Calculated properties

At the r²SCAN+rVV10 level, rhombohedral thallium lanthanum hafnium selenide (Tl3La3HfSe8) (R-3m) shows a cell volume (hexagonal axes, 45 atoms) of 1450 Å³.
According to PBE, SmNiZn (P-62m) has a unit cell volume of 168.8 Å³, a number of atoms in the cell of 9 and a volume per atom of 18.75 Å³.